Calculated properties

| formula | symmetry | case | functional | remark | result |
|---|---|---|---|---|---|
| Nb5GaSb2 | I4/mcm | Ga 2p core level, reference: gallium, in space group 64 | r2SCAN | - | binding energy from the Fermi level 1115.92 eV; binding energy shift -0.48 eV; initial state part of the shift -0.47 eV; screening part of the shift -0.01 eV |
| monoclinic RbKGeSe2S | #12 | - | r2SCAN+rVV10 | - | nearest neighbours (Ge–Se) 2.29 Å; nearest neighbours (Ge–S) 2.30 Å; nearest neighbours (K–Se) 3.21 Å; nearest neighbours (Rb–Se) 3.45 Å |
| C24H14F12N4O8Rh2 | P-1 | - | r2SCAN+rVV10 shifted to the HSE06 gap | - | calculated onset above band gap 0.00 eV; onset of direct absorption at 10 per μm 1.46 eV; direct absorption at 589 nm 0.00 per μm; efficiency of an ideal solar cell 0.5 μm thick by direct absorption 20.8 % |
| monoclinic Ni5O8 | #12 | - | r2SCAN+U | - | magnetic moment 0.00 μB/atom |
| rhombohedral PaHIBr | #160 | - | r2SCAN+rVV10 | - | site moments (Pa) 1.18 μB; site moments (H) 0.03 μB |
| triclinic ICl3 | #2 | - | r2SCAN+rVV10 | - | electron mass (at 6° from [101]) 0.36 m_e; electron mass (at 22° from [11−1]) 0.66 m_e; electron mass (at 22° from [1−10]) 12 m_e |
| Rb3Ca2US6 | C2/m | - | r2SCAN+rVV10 shifted to the HSE06 gap | - | refractive index at long wavelengths 2.05; electronic permittivity 4.21; refractive index at 589 nm 2.13; birefringence at long wavelengths 0.055; birefringence at 589 nm 0.070; Abbe number 18 |
| NaPaO3 | Pm-3m | (100) surface | r2SCAN+rVV10 | may be polar | surface energy 1.55 J/m2 |
| cubic NbCo4Ga3 | #229 | - | r2SCAN | - | magnetic moment 0.00 μB/atom |
| trigonal Fr3IBr2 | #164 | - | r2SCAN+rVV10 | - | volume 53.0 Å³/atom |
| orthorhombic BaSrGe | #62 | - | HSE06+SOC | - | undoped Seebeck coefficient (c, 300 K) -369 μV/K; undoped Seebeck coefficient (c, 600 K) -229 μV/K; undoped Seebeck coefficient (c, 900 K) -196 μV/K |
| ZnO | - | Ti hopping between interstitial positions, q = +4 | r2SCAN | In r2SCAN a form with the displaced host atom further from the guest, or the host further rearranged, lies up to 0.5 eV below the lowest compact form | migration barrier (within the (0 0 1) plane) 1.32 eV; upper bound on the migration barrier (in all three dimensions) 1.45 eV |
| CuMn(PO4)2 | P21/m | at 300 K | r2SCAN+U | - | median free path (heat carriers) 9.0 nm; median speed (heat carriers) 2.6 km/s; median lifetime (heat carriers) 3.1 ps |
| hexagonal BaAgAs | #194 | H interstitial (H_i) | r2SCAN+rVV10 with HSE06 band edges | - | transition level above valence band (0/-1) 0.01 eV; transition level below conduction band (0/-1) 0.68 eV |
| monoclinic GaAl2N3 | #9 | Si-for-Al substitution (Si_Al), lattice site 4a (0.5 0.08 0.5), growth environment most favourable for its incorporation | r2SCAN with HSE06 band edges | - | formation energy with Fermi level at valence band top (charge +1) -2.75 eV; formation energy with Fermi level at valence band top (charge 0) 1.74 eV |
| KICl2 | P63/mmc | Rb substituting for K, 1 in 8 | LDA | - | calculated widest gap near the Fermi level 1.777 eV; calculated gap between filled and empty levels 1.777 eV |